DFT results

Fe3P [I-4] / r2SCAN / E_hull: 0.0 meV atom⁻¹ / cohesive energy of the solid: 4.61 eV per atom / N(EF): 0.49 per eV per atom / Sommerfeld constant without mass enhancement: 4.60 mJ/(mol K²) / density: 7.25 g cm⁻³; vs measured: density 7.11 g/cm³ (Fe3P type)
Ga₂ZnAg₄Ca [No. 166] / r2SCAN / E_hull: 126 meV atom⁻¹ / cohesive energy of the solid: 2.71 eV per atom / N(EF): 0.33 per eV per atom / Sommerfeld constant without mass enhancement: 6.24 mJ/(mol K²) / density: 7.40 g cm⁻³
ScTa2Mn9 [R-3m] / r2SCAN / E_hull: 75 meV atom⁻¹ / cohesive energy of the solid: 4.09 eV per atom / N(EF): 0.64 per eV per atom / Sommerfeld constant without mass enhancement: 18.1 mJ/(mol K²) / density: 8.44 g cm⁻³ / formation energy per atom including spin-orbit coupling: -0.011 eV per atom
AlInHf₄N₂ [No. 187] / r2SCAN / E_hull: 19 meV atom⁻¹ / cohesive energy of the solid: 6.28 eV per atom / N(EF): 0.31 per eV per atom / Sommerfeld constant without mass enhancement: 5.92 mJ/(mol K²) / density: 11.34 g cm⁻³ / formation energy per atom including spin-orbit coupling: -1.153 eV per atom
Ga₃InAg₄La₂ [No. 115] / r2SCAN / E_hull: 59 meV atom⁻¹ / cohesive energy of the solid: 3.44 eV per atom / N(EF): 0.62 per eV per atom / Sommerfeld constant without mass enhancement: 14.6 mJ/(mol K²) / density: 7.82 g cm⁻³
NiY₆Ge₂ [No. 189] / r2SCAN / E_hull: 69 meV atom⁻¹ / cohesive energy of the solid: 4.70 eV per atom / N(EF): 0.77 per eV per atom / Sommerfeld constant without mass enhancement: 16.29 mJ/(mol K²) / density: 5.39 g cm⁻³
GaRh₃La₂Ge₄ [No. 115] / r2SCAN / E_hull: 57 meV atom⁻¹ / cohesive energy of the solid: 5.09 eV per atom / N(EF): 0.53 per eV per atom / Sommerfeld constant without mass enhancement: 12.4 mJ/(mol K²) / density: 8.27 g cm⁻³
YZrAu2 [Amm2] / r2SCAN / E_hull: 50 meV atom⁻¹ / cohesive energy of the solid: 4.89 eV per atom / N(EF): 0.71 per eV per atom / Sommerfeld constant without mass enhancement: 6.68 mJ/(mol K²) / density: 10.85 g cm⁻³ / formation energy per atom including spin-orbit coupling: -0.775 eV per atom
Co₁₂Zr₂Si₇ [No. 174] / r2SCAN / E_hull: 9 meV atom⁻¹ / cohesive energy of the solid: 5.29 eV per atom / N(EF): 0.58 per eV per atom / Sommerfeld constant without mass enhancement: 28.6 mJ/(mol K²) / density: 7.20 g cm⁻³
PtPdNi₄ [No. 47] / r2SCAN / E_hull: 44 meV atom⁻¹ / cohesive energy of the solid: 4.75 eV per atom / N(EF): 1.13 per eV per atom / Sommerfeld constant without mass enhancement: 16.02 mJ/(mol K²) / density: 12.12 g cm⁻³ / formation energy per atom including spin-orbit coupling: -0.019 eV per atom
Bi₄Pd₃Ce₃ [No. 220] / r2SCAN+rVV10 / E_hull: 12 meV atom⁻¹ / cohesive energy of the solid: 4.54 eV per atom / N(EF): 0.86 per eV per atom / Sommerfeld constant without mass enhancement: 20.2 mJ/(mol K²) / density: 10.34 g cm⁻³ / formation energy per atom including spin-orbit coupling: -0.872 eV per atom
BiPd₂As [No. 14] / r2SCAN / E_hull: 25 meV atom⁻¹ / cohesive energy of the solid: 3.64 eV per atom / N(EF): 0.44 per eV per atom / Sommerfeld constant without mass enhancement: 4.12 mJ/(mol K²) / density: 10.43 g cm⁻³ / formation energy per atom including spin-orbit coupling: -0.276 eV per atom
ScHf2Si2 [P4/mbm] / r2SCAN / E_hull: 54 meV atom⁻¹ / cohesive energy of the solid: 6.00 eV per atom / N(EF): 0.64 per eV per atom / Sommerfeld constant without mass enhancement: 7.55 mJ/(mol K²) / density: 8.36 g cm⁻³ / formation energy per atom including spin-orbit coupling: -0.784 eV per atom
InAu₈Si₂ [No. 12] / r2SCAN / E_hull: 52 meV atom⁻¹ / cohesive energy of the solid: 3.57 eV per atom / N(EF): 0.28 per eV per atom / Sommerfeld constant without mass enhancement: 7.4 mJ/(mol K²) / density: 14.28 g cm⁻³ / formation energy per atom including spin-orbit coupling: -0.020 eV per atom
IrPtCuAl [F-43m] / r2SCAN / E_hull: 71 meV atom⁻¹ / cohesive energy of the solid: 5.65 eV per atom / N(EF): 0.33 per eV per atom / Sommerfeld constant without mass enhancement: 3.08 mJ/(mol K²) / density: 14.8 g cm⁻³ / formation energy per atom including spin-orbit coupling: -0.555 eV per atom
La₆P₂Se₃S [No. 12] / r2SCAN+rVV10 / E_hull: 2 meV atom⁻¹ / cohesive energy of the solid: 5.85 eV per atom / N(EF): 0.40 per eV per atom / Sommerfeld constant without mass enhancement: 11.4 mJ/(mol K²) / density: 5.86 g cm⁻³
MoW₅ [No. 65] / r2SCAN / E_hull: 2 meV atom⁻¹ / cohesive energy of the solid: 7.58 eV per atom / N(EF): 0.43 per eV per atom / Sommerfeld constant without mass enhancement: 6.06 mJ/(mol K²) / density: 17.71 g cm⁻³ / formation energy per atom including spin-orbit coupling: 0.002 eV per atom
CuNi₃Zr₄ [No. 25] / r2SCAN / E_hull: 17 meV atom⁻¹ / cohesive energy of the solid: 5.44 eV per atom / N(EF): 0.62 per eV per atom / Sommerfeld constant without mass enhancement: 11.76 mJ/(mol K²) / density: 7.47 g cm⁻³
Au₃BaSi [No. 129] / r2SCAN / E_hull: 0.0 meV atom⁻¹ / cohesive energy of the solid: 4.01 eV per atom / N(EF): 0.50 per eV per atom / Sommerfeld constant without mass enhancement: 5.90 mJ/(mol K²) / density: 11.03 g cm⁻³ / formation energy per atom including spin-orbit coupling: -0.612 eV per atom
Pd₂FeLa₆ [No. 14] / r2SCAN / E_hull: 110 meV atom⁻¹ / cohesive energy of the solid: 4.34 eV per atom / N(EF): 0.98 per eV per atom / Sommerfeld constant without mass enhancement: 20.70 mJ/(mol K²) / density: 6.67 g cm⁻³
Au₃BaAs₃ [No. 223] / r2SCAN+rVV10 / E_hull: 133 meV atom⁻¹ / cohesive energy of the solid: 3.62 eV per atom / N(EF): 0.31 per eV per atom / Sommerfeld constant without mass enhancement: 5.18 mJ/(mol K²) / density: 8.91 g cm⁻³ / formation energy per atom including spin-orbit coupling: -0.367 eV per atom
LiSr4Tm3Se8 [R-3m] / r2SCAN+rVV10 / E_hull: 38 meV atom⁻¹ / N(EF): 0.22 per eV per atom / Sommerfeld constant without mass enhancement: 8.3 mJ/(mol K²) / density: 6.04 g cm⁻³
CuHf₄Si₄ [No. 12] / r2SCAN / E_hull: 0.0 meV atom⁻¹ / cohesive energy of the solid: 6.13 eV per atom / N(EF): 0.32 per eV per atom / Sommerfeld constant without mass enhancement: 6.84 mJ/(mol K²) / density: 10.07 g cm⁻³ / formation energy per atom including spin-orbit coupling: -0.795 eV per atom
Mg6NiPt5 [Cmmm] / r2SCAN / E_hull: 18 meV atom⁻¹ / cohesive energy of the solid: 4.39 eV per atom / N(EF): 0.21 per eV per atom / Sommerfeld constant without mass enhancement: 6.1 mJ/(mol K²) / density: 10.74 g cm⁻³ / formation energy per atom including spin-orbit coupling: -0.749 eV per atom
CsPo₂O₆ [No. 227] / r2SCAN / E_hull: 31 meV atom⁻¹ / cohesive energy of the solid: 3.47 eV per atom / N(EF): 0.05 per eV per atom / Sommerfeld constant without mass enhancement: 1.08 mJ/(mol K²) / density: 6.58 g cm⁻³ / formation energy per atom including spin-orbit coupling: -0.849 eV per atom
In₄Pt₄Y [No. 194] / r2SCAN / E_hull: 0.0 meV atom⁻¹ / cohesive energy of the solid: 4.87 eV per atom / N(EF): 0.37 per eV per atom / Sommerfeld constant without mass enhancement: 7.83 mJ/(mol K²) / density: 12.17 g cm⁻³ / formation energy per atom including spin-orbit coupling: -0.795 eV per atom
Cu₂Ni₂Co [No. 164] / r2SCAN / E_hull: 36 meV atom⁻¹ / cohesive energy of the solid: 4.34 eV per atom / N(EF): 0.75 per eV per atom / Sommerfeld constant without mass enhancement: 8.80 mJ/(mol K²) / density: 9.24 g cm⁻³
Al₁₈Ta₂Mg₃ [No. 227] / r2SCAN / E_hull: 0.0 meV atom⁻¹ / cohesive energy of the solid: 3.86 eV per atom / N(EF): 0.33 per eV per atom / Sommerfeld constant without mass enhancement: 17.9 mJ/(mol K²) / density: 3.83 g cm⁻³ / formation energy per atom including spin-orbit coupling: -0.135 eV per atom
Y3IrAl3Sn2 [P-62m] / r2SCAN / E_hull: 50 meV atom⁻¹ / cohesive energy of the solid: 4.95 eV per atom / N(EF): 0.24 per eV per atom / Sommerfeld constant without mass enhancement: 5.04 mJ/(mol K²) / density: 6.57 g cm⁻³ / formation energy per atom including spin-orbit coupling: -0.861 eV per atom
Ni₂NbB₄ [No. 71] / r2SCAN / E_hull: 34 meV atom⁻¹ / cohesive energy of the solid: 6.24 eV per atom / N(EF): 0.39 per eV per atom / Sommerfeld constant without mass enhancement: 6.51 mJ/(mol K²) / density: 6.99 g cm⁻³
Ru₅Hf₂B₂Sb [No. 127] / r2SCAN / E_hull: 0.0 meV atom⁻¹ / cohesive energy of the solid: 6.59 eV per atom / N(EF): 0.29 per eV per atom / Sommerfeld constant without mass enhancement: 6.8 mJ/(mol K²) / density: 12.15 g cm⁻³ / formation energy per atom including spin-orbit coupling: -0.675 eV per atom
Pt4Cu [R-3m] / r2SCAN / E_hull: 50 meV atom⁻¹ / cohesive energy of the solid: 5.39 eV per atom / N(EF): 1.20 per eV per atom / Sommerfeld constant without mass enhancement: 14.15 mJ/(mol K²) / density: 19.14 g cm⁻³ / formation energy per atom including spin-orbit coupling: -0.064 eV per atom